Compound	Symmetry	Theory	Result
K2CeF6	P-62m	DFT-r2SCAN	unit-cell volume (9 atoms) 136.4 Å³
orthorhombic ZnGeN2	Pna21	DFT-PBEsol	volume of the unit cell (Z = 4) 181.0 Å³
InPd2Y2	C2/c	DFT-r2SCAN	cell volume V (20 atoms) 440.4 Å³
Nb2S3	P21/m	GFN1-xTB (tight binding)	unit-cell volume 167.2 Å³; number of formula units Z 2